Simulation summary

| Compound | Symmetry | Method | V_zz at the Ge nucleus [×10²¹ V/m²] | Germanium electric field gradient (EFG) asymmetry parameter | Modulus of the germanium nuclear quadrupole coupling e²Qq/h [MHz] | Highest zero-field quadrupole resonance frequency of the Ge nuclei [MHz] |
|---|---|---|---|---|---|---|
| Na2SnGeO5 | P4/nmm | DFT-r2SCAN | 2.04 | 0.00 | 9.66 | 1.61 |